Simulation summary

## Hf0.62Zr0.38O2 glass
r²SCAN+rVV10 results
remark: a learned potential made the glass
dens.: 7.869 g/cm^3
Young modulus: 141.390 GPa
mean cation coordination number: 6.448
mean bond distance: 2.116 Å
E_form: -3.695 eV atom⁻¹

## rhombohedral SnRu3NbSb3 (No. 146)
r²SCAN+rVV10 results
crystallographic density D_x: 10.07 g/cm^3
ΔE vs. competing phases: 334 meV per atom
cohesive energy per atom: 4.81 eV atom⁻¹
density of states at the Fermi level: 0.33 per eV per atom

## trigonal RhScTe3 (No. 163), spin-paired calculation
r²SCAN+rVV10 results
crystallographic density D_x: 6.46 g/cm^3
cohesive energy per atom: 4.37 eV atom⁻¹
density of states at the Fermi level: 0.056 per eV per atom

## tetragonal RhCaGe (No. 129)
DFT (r2SCAN) results
crystallographic density D_x: 5.91 g/cm^3
ΔE vs. competing phases: 13 meV per atom
cohesive energy per atom: 4.62 eV atom⁻¹
density of states at the Fermi level: 0.48 per eV per atom

## triclinic YbS2 (No. 2)
DFT (r2SCAN) results
crystallographic density D_x: 6.19 g/cm^3

## triclinic In2Zn3O6 (No. 1)
DFT (r2SCAN) results
crystallographic density D_x: 6.26 g/cm^3
ΔE vs. competing phases: 42 meV per atom
cohesive energy per atom: 4.08 eV atom⁻¹

## orthorhombic Si2Te (No. 63)
HSE06+D3 results
crystallographic density D_x: 4.14 g/cm^3
ΔE vs. competing phases: 52 meV per atom

## cubic TiSc3N4 (No. 221)
DFT (r2SCAN) results
crystallographic density D_x: 4.58 g/cm^3
cohesive energy per atom: 6.59 eV atom⁻¹
density of states at the Fermi level: 0.163 per eV per atom

## monoclinic Nb3TiSi8 (No. 8)
DFT (r2SCAN) results
crystallographic density D_x: 5.153 g/cm^3
mean NN distance: 2.501 Å
cell length a: 7.090 Å
unit cell dimension b: 7.143 Å
c: 7.237 Å
interaxial angle β in the conventional cell: 104.2 degrees

## Al2O3-SiO2-CaO glass (34.2 mol% Al2O3 and 26.8 mol% CaO, balance SiO2)
r²SCAN+rVV10 results
remark: a learned potential made the glass
mass density ρ_m: 2.81 g/cm^3

## monoclinic LaSb5O9 (No. 8)
r²SCAN+rVV10 results
crystallographic density D_x: 6.11 g/cm^3
ΔE vs. competing phases: 115 meV per atom
cohesive energy per atom: 4.68 eV atom⁻¹

## Ca3AsP (P21/c)
r²SCAN+rVV10 results
crystallographic density D_x: 2.85 g/cm^3
ΔE vs. competing phases: 36 meV per atom
cohesive energy per atom: 3.97 eV atom⁻¹

## MgInSi (I4/mmm)
DFT (r2SCAN) results
crystallographic density D_x: 4.44 g/cm^3
ΔE vs. competing phases: 194 meV per atom
cohesive energy per atom: 2.84 eV atom⁻¹
density of states at the Fermi level: 0.36 per eV per atom

## ZrNb3SiS4 (I4/mcm), no spin
DFT (r2SCAN) results
crystallographic density D_x: 3.06 g/cm^3
cohesive energy per atom: 5.72 eV atom⁻¹
density of states at the Fermi level: 0.683 per eV per atom

## amorphous Si65Sr35 oxynitride with 59% N
r²SCAN+rVV10 results
remark: a learned potential made the glass
dens.: 3.565 g/cm^3
Young modulus: 111.401 GPa
mean cation coordination number: 4.917
mean bond distance: 2.160 Å
E_form: -1.992 eV atom⁻¹

## trigonal RhCuAsO6 (No. 163)
DFT (r2SCAN) results
crystallographic density D_x: 6.23 g/cm^3

## Se60Si19Ga14Ge7 glass
a learned potential results
dens.: 3.839 g/cm^3
number density: 34.221 atoms/nm³
average CN: 2.958

## CdGa2O2 (C2/m)
DFT (r2SCAN) results
crystallographic density D_x: 6.01 g/cm^3
ΔE vs. competing phases: 81 meV per atom
cohesive energy per atom: 3.82 eV atom⁻¹
density of states at the Fermi level: 0.08 per eV per atom

## Sc2TcSi2 (P4/mbm)
DFT (r2SCAN) results
crystallographic density D_x: 4.87 g/cm^3
ΔE vs. competing phases: 2 meV per atom
cohesive energy per atom: 5.55 eV atom⁻¹
density of states at the Fermi level: 0.46 per eV per atom

## rock-salt tin selenide (No. 225)
r²SCAN+rVV10 results
crystallographic density D_x: 6.12 g/cm^3
cohesive energy per atom: 3.52 eV atom⁻¹
density of states at the Fermi level: 0.013 per eV per atom
expt.: SnSe (Pnma): cohesive energy = 619 kJ/mol, or 3.21 eV per atom (heats of formation); SnSe (orthorhombic, Pnma): density = 6.19 g/cm³

## orthorhombic SnTa3 (No. 63)
DFT (r2SCAN) results
crystallographic density D_x: 14.67 g/cm^3
mean NN distance: 2.803 Å
cell length a: 5.794 Å
unit cell dimension b: 10.56 Å
c: 4.897 Å
mean Ta-site bond distance (CN = 12): 2.977 Å

## rhombohedral Ir5Co19 (No. 166)
DFT (r2SCAN) results
crystallographic density D_x: 12.21 g/cm^3
cohesive energy per atom: 5.17 eV atom⁻¹
density of states at the Fermi level: 0.87 per eV per atom

## hexagonal Ti6In2N7 (No. 194)
DFT (r2SCAN) results
crystallographic density D_x: 5.93 g/cm^3
cohesive energy per atom: 5.97 eV atom⁻¹
density of states at the Fermi level: 0.33 per eV per atom

## Si0.62Ta0.2Mg0.18O1.04N0.59 glass
a learned potential results
dens.: 3.976 g/cm^3
number density: 75.906 atoms/nm³
mean cation coordination number: 4.359